Simulation summary

A (201)-oriented surface of Co2P (space group Pnma) was studied in r2SCAN, where its WF equals 4.66 eV.
Within r2SCAN, a (110)-oriented surface of Y3Cu2 (space group P4/mbm) is found to have a WF of 3.18 eV.
A (110)-oriented surface of Ba2ZrTaO6 (space group Fm-3m) (top layer a half-occupied layer of O, then Ba2ZrTaO2) was studied in r2SCAN, where its WF equals 2.81 eV.
A (110)-oriented surface of HfTiAuCu (space group P4mm) (9.3 Å film) was studied in LDA, where its WF equals 4.17 eV.
A (0001)-oriented surface of ScMnSi (space group P-62m) (top layer Mn3Si2, then Sc3Si) was studied in r2SCAN, where its WF equals 4.50 eV.
Within r²SCAN+D3(BJ), a (11-20)-oriented surface of Nb3PdS6 (space group R-3) (11.6 Å film) is found to have a WF of 5.35 eV.
A (210)-oriented surface of TiW3 (space group Fm-3m) was studied in r2SCAN, where its WF equals 4.14 eV.
Within LDA, a (10-10)-oriented surface of ZrNb2CN2 (space group P-3m1) (10.9 Å film) is found to have a WF of 4.32 eV.